Calculated properties

compound	symmetry	method	result
orthorhombic ordered Sn₀.₇₅Ge₀.₂₅O₂	Immm, orthorhombic	DFT-r2SCAN	band edge's slope at 300 K (conduction edge at a fixed lattice) -0.13 meV/K; band edge's zero point shift (conduction edge at a fixed lattice) -109 meV; band edge's shift at 300 K (conduction edge at a fixed lattice) -128 meV
CuBe2GaTe4	I-42m	DFT-r2SCAN	band edge's slope at 300 K (valence edge at a fixed lattice) 0.05 meV/K; band edge's zero point shift (valence edge at a fixed lattice) 14 meV; band edge's shift at 300 K (valence edge at a fixed lattice) 23 meV
1T-zirconium(IV) sulfide	P3̄m1, trigonal	DFT-r2SCAN	band edge's slope at 300 K (conduction edge at a fixed lattice) -0.07 meV/K; band edge's zero point shift (conduction edge at a fixed lattice) -55 meV; band edge's shift at 300 K (conduction edge at a fixed lattice) -59 meV
tetragonal Ga₂TeS₂	I4₁md, tetragonal	DFT-r2SCAN	band edge's slope at 300 K (conduction edge at a fixed lattice) -0.40 meV/K; band edge's zero point shift (conduction edge at a fixed lattice) -66 meV; band edge's shift at 300 K (conduction edge at a fixed lattice) -148 meV